Calculated properties

Ag$_8$BiSe$_6$ [R$\bar{3}$] / r2SCAN / energy above hull 59 meV/atom / cohesive energy 2.81 eV/atom / states at Fermi level 0.67 per eV per atom / unenhanced Sommerfeld coefficient 23.7 mJ/(mol K²) / density 7.35 g/cm³ / formation energy with spin-orbit coupling -0.103 eV/atom
TiMn$_2$Rh$_3$ [P4/mmm] / r2SCAN / energy above hull 26 meV/atom / cohesive energy 5.23 eV/atom / states at Fermi level 0.37 per eV per atom / unenhanced Sommerfeld coefficient 5.16 mJ/(mol K²) / density 9.01 g/cm³
α-diniobium carbide (Nb2C) [Pnma] / r2SCAN / energy above hull 0.0 meV/atom / cohesive energy 7.42 eV/atom / states at Fermi level 0.20 per eV per atom / unenhanced Sommerfeld coefficient 1.44 mJ/(mol K²) / density 7.78 g/cm³ [expt.: Nb2C (hexagonal, P63/mmc): cohesive energy 8.1 eV per atom (atomization energy from thermochemical data at 298 K); Nb2C (orthorhombic): Sommerfeld coefficient 0.84 mJ/(mol K²) (low-temperature specific heat), density 7.85 g/cm³ (theoretical (fully dense))]
Y$_3$Mg$_3$Pt$_2$Al [P$\bar{6}$2m] / r2SCAN / energy above hull 68 meV/atom / cohesive energy 4.34 eV/atom / states at Fermi level 0.74 per eV per atom / unenhanced Sommerfeld coefficient 15.57 mJ/(mol K²) / density 6.35 g/cm³ / formation energy with spin-orbit coupling -0.723 eV/atom
Ni$_6$PtCu$_5$ [Immm] / r2SCAN / energy above hull 85 meV/atom / cohesive energy 4.39 eV/atom / states at Fermi level 0.85 per eV per atom / unenhanced Sommerfeld coefficient 24.0 mJ/(mol K²) / density 10.59 g/cm³ / formation energy with spin-orbit coupling 0.029 eV/atom
NbO2 [P21/c] / r2SCAN / energy above hull 53 meV/atom / cohesive energy 6.78 eV/atom / states at Fermi level 0.07 per eV per atom / unenhanced Sommerfeld coefficient 0.51 mJ/(mol K²) / density 6.37 g/cm³ [expt.: NbO2 (I41/a): density 5.9 g/cm³ (X-ray); NbO2 (tetragonal, I41/a): cohesive energy 6.9272 eV per atom (0 K)]
Ca$_2$Ni$_3$Si$_2$ [C2/m] / r2SCAN / energy above hull 52 meV/atom / cohesive energy 4.44 eV/atom / states at Fermi level 0.49 per eV per atom / unenhanced Sommerfeld coefficient 8.05 mJ/(mol K²) / density 4.39 g/cm³
Ca$_3$Pt$_2$Ge$_3$ [Cmcm] / r2SCAN / energy above hull 12 meV/atom / cohesive energy 4.57 eV/atom / states at Fermi level 0.46 per eV per atom / unenhanced Sommerfeld coefficient 8.64 mJ/(mol K²) / density 7.18 g/cm³ / formation energy with spin-orbit coupling -0.907 eV/atom
LaBiScO2 [Cmcm] / r2SCAN / energy above hull 103 meV/atom / cohesive energy 6.00 eV/atom / states at Fermi level 0.13 per eV per atom / unenhanced Sommerfeld coefficient 1.60 mJ/(mol K²) / density 6.85 g/cm³ / formation energy with spin-orbit coupling -2.826 eV/atom
Ba$_2$Pd$_3$Au [R$\bar{3}$m] / r2SCAN / energy above hull 40 meV/atom / cohesive energy 3.95 eV/atom / states at Fermi level 0.57 per eV per atom / unenhanced Sommerfeld coefficient 8.04 mJ/(mol K²) / density 9.84 g/cm³ / formation energy with spin-orbit coupling -0.652 eV/atom
Zr$_4$NbNi$_4$P$_4$ [I4/m] / r2SCAN / energy above hull 42 meV/atom / cohesive energy 5.85 eV/atom / states at Fermi level 0.66 per eV per atom / unenhanced Sommerfeld coefficient 20.2 mJ/(mol K²) / density 7.20 g/cm³
Nb8PdSi2Sb4 [I-42m] / r2SCAN / energy above hull 0.0 meV/atom / cohesive energy 5.54 eV/atom / states at Fermi level 0.52 per eV per atom / unenhanced Sommerfeld coefficient 18.4 mJ/(mol K²) / density 8.41 g/cm³ / formation energy with spin-orbit coupling -0.533 eV/atom
A-site-ordered perovskite EuCu$_3$Mn$_4$O$_{12}$ / r²SCAN+U / energy above hull 0.0 meV/atom / states at Fermi level 0.34 per eV per atom / unenhanced Sommerfeld coefficient 16.0 mJ/(mol K²) / density 6.51 g/cm³
Ti$_2$MnFe [P4/mmm] / r2SCAN / energy above hull 18 meV/atom / cohesive energy 4.48 eV/atom / states at Fermi level 0.61 per eV per atom / unenhanced Sommerfeld coefficient 5.76 mJ/(mol K²) / density 6.58 g/cm³
Ti2Fe2RhPtAl2 [P-4m2] / r2SCAN / energy above hull 16 meV/atom / cohesive energy 5.36 eV/atom / states at Fermi level 0.34 per eV per atom / unenhanced Sommerfeld coefficient 6.40 mJ/(mol K²) / density 8.61 g/cm³ / formation energy with spin-orbit coupling -0.728 eV/atom
Zr$_2$Co$_{12}$As$_7$ [P$\bar{6}$] / r2SCAN / energy above hull 16 meV/atom / cohesive energy 4.54 eV/atom / states at Fermi level 0.23 per eV per atom / unenhanced Sommerfeld coefficient 11.3 mJ/(mol K²) / density 8.66 g/cm³
ZrMn$_2$P$_2$ [I4/mmm] / r2SCAN / energy above hull 171 meV/atom / cohesive energy 4.57 eV/atom / states at Fermi level 0.42 per eV per atom / unenhanced Sommerfeld coefficient 5.00 mJ/(mol K²) / density 6.41 g/cm³
Hf$_6$NiGe$_2$ [P$\bar{6}$2m] / r2SCAN / energy above hull 31 meV/atom / cohesive energy 6.18 eV/atom / states at Fermi level 0.74 per eV per atom / unenhanced Sommerfeld coefficient 15.75 mJ/(mol K²) / density 12.42 g/cm³ / formation energy with spin-orbit coupling -0.562 eV/atom
Co$_5$Pt [P4/mmm] / r2SCAN / energy above hull 73 meV/atom / cohesive energy 4.89 eV/atom / states at Fermi level 0.77 per eV per atom / unenhanced Sommerfeld coefficient 10.92 mJ/(mol K²) / density 11.57 g/cm³ / formation energy with spin-orbit coupling -0.003 eV/atom
Sc$_2$Co$_3$Ir [R$\bar{3}$m] / r2SCAN / energy above hull 18 meV/atom / cohesive energy 5.39 eV/atom / states at Fermi level 0.73 per eV per atom / unenhanced Sommerfeld coefficient 10.32 mJ/(mol K²) / density 8.75 g/cm³ / formation energy with spin-orbit coupling -0.495 eV/atom
Y$_2$CoNiGa$_4$ [Amm2] / r2SCAN / energy above hull 43 meV/atom / cohesive energy 4.22 eV/atom / states at Fermi level 0.53 per eV per atom / unenhanced Sommerfeld coefficient 10.00 mJ/(mol K²) / density 6.94 g/cm³
SrNiCuSi$_2$ [I$\bar{4}$m2] / r2SCAN / energy above hull 57 meV/atom / cohesive energy 4.38 eV/atom / states at Fermi level 0.52 per eV per atom / unenhanced Sommerfeld coefficient 6.15 mJ/(mol K²) / density 5.26 g/cm³
Ti$_4$In$_2$C [I4$_1$/amd] / r2SCAN / energy above hull 29 meV/atom / cohesive energy 4.97 eV/atom / states at Fermi level 0.41 per eV per atom / unenhanced Sommerfeld coefficient 6.79 mJ/(mol K²) / density 6.29 g/cm³
Sc$_6$AuAl$_3$ [P2$_1$/m] / r2SCAN / energy above hull 61 meV/atom / cohesive energy 4.29 eV/atom / states at Fermi level 0.65 per eV per atom / unenhanced Sommerfeld coefficient 15.4 mJ/(mol K²) / density 4.42 g/cm³ / formation energy with spin-orbit coupling -0.467 eV/atom
Sc5Al3 [I4/mmm] / r2SCAN / energy above hull 41 meV/atom / cohesive energy 4.23 eV/atom / states at Fermi level 0.51 per eV per atom / unenhanced Sommerfeld coefficient 9.68 mJ/(mol K²) / density 3.07 g/cm³
YNi$_4$Ga [Cmmm] / r2SCAN / energy above hull 0.0 meV/atom / cohesive energy 4.73 eV/atom / states at Fermi level 0.47 per eV per atom / unenhanced Sommerfeld coefficient 6.72 mJ/(mol K²) / density 7.90 g/cm³
CaLa$_2$BiN [P4/mmm] / r²SCAN+rVV10 / energy above hull 72 meV/atom / cohesive energy 4.76 eV/atom / states at Fermi level 0.64 per eV per atom / unenhanced Sommerfeld coefficient 7.55 mJ/(mol K²) / density 7.04 g/cm³ / formation energy with spin-orbit coupling -1.141 eV/atom
LaMnGe3 [I4mm] / r2SCAN / energy above hull 115 meV/atom / cohesive energy 4.20 eV/atom / states at Fermi level 0.46 per eV per atom / unenhanced Sommerfeld coefficient 5.35 mJ/(mol K²) / density 6.78 g/cm³
Sc$_3$Pt$_4$Ga$_4$ [Immm] / r2SCAN / energy above hull 93 meV/atom / cohesive energy 5.20 eV/atom / states at Fermi level 0.59 per eV per atom / unenhanced Sommerfeld coefficient 15.4 mJ/(mol K²) / density 10.31 g/cm³ / formation energy with spin-orbit coupling -0.993 eV/atom
RuPdP [F$\bar{4}$3m] / r2SCAN / energy above hull 61 meV/atom / cohesive energy 5.12 eV/atom / states at Fermi level 0.37 per eV per atom / unenhanced Sommerfeld coefficient 2.64 mJ/(mol K²) / density 9.23 g/cm³
Ca$_3$Pt$_3$Si [C2/m] / r2SCAN / energy above hull 54 meV/atom / cohesive energy 4.99 eV/atom / states at Fermi level 0.38 per eV per atom / unenhanced Sommerfeld coefficient 6.23 mJ/(mol K²) / density 8.05 g/cm³ / formation energy with spin-orbit coupling -0.966 eV/atom
Ta$_3$RuRh$_2$ [Imma] / r2SCAN / energy above hull 65 meV/atom / cohesive energy 7.27 eV/atom / states at Fermi level 0.84 per eV per atom / unenhanced Sommerfeld coefficient 11.88 mJ/(mol K²) / density 14.99 g/cm³ / formation energy with spin-orbit coupling -0.433 eV/atom